Computed values

ErCsSiS4 [P2_12_12_1] by r2SCAN+rVV10 => rms displacement of Cs along the a axis at 298 K 0.212 Å, RMS atomic displacement (Cs, b axis, 298 K) 0.139 Å, rms displacement of Cs along c at 298 K 0.124 Å, rms displacement of Er along the a axis at 298 K 0.097 Å, RMS atomic displacement (Er, b axis, 298 K) 0.100 Å, rms displacement of Er along c at 298 K 0.110 Å
VCu3Te2S2 [Cmm2] by r2SCAN meta-GGA => rms displacement of Te along the a axis at 298 K 0.089 Å, RMS atomic displacement (Te, b axis, 298 K) 0.106 Å, rms displacement of Te along c at 298 K 0.102 Å, rms displacement of S along the a axis at 298 K 0.100 Å, RMS atomic displacement (S, b axis, 298 K) 0.095 Å, rms displacement of S along c at 298 K 0.101 Å
Cs2NaCrF6 [R-3m] by r2SCAN+U => rms displacement of F along c at 298 K 0.128 Å, rms vibrational amplitude of fluorine in a direction perpendicular to c at 298 K 0.127 Å
AlScZnO4 [Imma] by r2SCAN meta-GGA => rms displacement of Al along the a axis at 298 K 0.061 Å, RMS atomic displacement (Al, b axis, 298 K) 0.067 Å, rms displacement of Al along c at 298 K 0.060 Å, rms displacement of O along the a axis at 298 K 0.066 Å, RMS atomic displacement (O, b axis, 298 K) 0.068 Å, rms displacement of O along c at 298 K 0.066 Å
Al4Co5Si [P4/mmm] by r2SCAN meta-GGA => rms displacement of Co along c at 298 K 0.061 Å, rms vibrational amplitude of cobalt in a direction perpendicular to c at 298 K 0.059 Å, rms displacement of Al along c at 298 K 0.062 Å, rms vibrational amplitude of aluminum in a direction perpendicular to c at 298 K 0.061 Å, rms displacement of Si along c at 298 K 0.064 Å, rms vibrational amplitude of silicon in a direction perpendicular to c at 298 K 0.063 Å
CuCrSbO6 [P42nm] by r2SCAN+U => rms displacement of Cu along c at 298 K 0.052 Å, rms vibrational amplitude of copper in a direction perpendicular to c at 298 K 0.059 Å, rms displacement of Cr along c at 298 K 0.050 Å, rms vibrational amplitude of chromium in a direction perpendicular to c at 298 K 0.058 Å, rms displacement of Sb along c at 298 K 0.049 Å, rms vibrational amplitude of antimony in a direction perpendicular to c at 298 K 0.055 Å
huntite-type LaFe3B4O12 by r2SCAN+U => rms displacement of O along c at 298 K 0.100 Å, rms vibrational amplitude of oxygen in a direction perpendicular to c at 298 K 0.085 Å
TaAgS3 [Cmcm] by r2SCAN meta-GGA => rms displacement of S along the a axis at 298 K 0.078 Å, RMS atomic displacement (S, b axis, 298 K) 0.085 Å, rms displacement of S along c at 298 K 0.071 Å
BaBiCuSe3 [P21/m] by r2SCAN+rVV10 => rms displacement of Ba along the a axis at 298 K 0.113 Å, RMS atomic displacement (Ba, b axis, 298 K) 0.094 Å, rms displacement of Ba along c at 298 K 0.112 Å, rms displacement of Bi along the a axis at 298 K 0.111 Å, RMS atomic displacement (Bi, b axis, 298 K) 0.101 Å, rms displacement of Bi along c at 298 K 0.116 Å
Ga2Co3Fe [P4/mmm] by r2SCAN meta-GGA => rms displacement of Fe along c at 298 K 0.062 Å, rms vibrational amplitude of iron in a direction perpendicular to c at 298 K 0.060 Å, rms displacement of Co along c at 298 K 0.067 Å, rms vibrational amplitude of cobalt in a direction perpendicular to c at 298 K 0.066 Å, rms displacement of Ga along c at 298 K 0.066 Å, rms vibrational amplitude of gallium in a direction perpendicular to c at 298 K 0.066 Å
CuMnO2 [C2/m] by r2SCAN+U => rms displacement of O along the a axis at 298 K 0.093 Å, RMS atomic displacement (O, b axis, 298 K) 0.076 Å, rms displacement of O along c at 298 K 0.071 Å
CaCrTeO6 [P-31c] by r2SCAN meta-GGA => rms displacement of Ca along c at 298 K 0.076 Å, rms vibrational amplitude of calcium in a direction perpendicular to c at 298 K 0.090 Å, rms displacement of Cr along c at 298 K 0.081 Å, rms vibrational amplitude of chromium in a direction perpendicular to c at 298 K 0.063 Å, rms displacement of Te along c at 298 K 0.074 Å, rms vibrational amplitude of tellurium in a direction perpendicular to c at 298 K 0.060 Å
AgLaBaO3 [P2_1/m] by r2SCAN meta-GGA => rms displacement of La along the a axis at 298 K 0.101 Å, RMS atomic displacement (La, b axis, 298 K) 0.085 Å, rms displacement of La along c at 298 K 0.092 Å, rms displacement of O along the a axis at 298 K 0.124 Å, RMS atomic displacement (O, b axis, 298 K) 0.111 Å, rms displacement of O along c at 298 K 0.109 Å
MgHg2 [I4/mmm] by r2SCAN meta-GGA => rms displacement of Mg along c at 298 K 0.124 Å, rms vibrational amplitude of magnesium in a direction perpendicular to c at 298 K 0.194 Å, rms displacement of Hg along c at 298 K 0.124 Å, rms vibrational amplitude of mercury in a direction perpendicular to c at 298 K 0.174 Å
Ba2CuTeO6 [P-1] by r2SCAN meta-GGA => rms displacement of Te along the a axis at 298 K 0.062 Å, RMS atomic displacement (Te, b axis, 298 K) 0.063 Å, rms displacement of Te along c at 298 K 0.060 Å, rms displacement of O along the a axis at 298 K 0.097 Å, RMS atomic displacement (O, b axis, 298 K) 0.106 Å, rms displacement of O along c at 298 K 0.099 Å
FeNbS5 [P21/m] by r2SCAN+rVV10 => rms displacement of S along the a axis at 298 K 0.103 Å, RMS atomic displacement (S, b axis, 298 K) 0.091 Å, rms displacement of S along c at 298 K 0.102 Å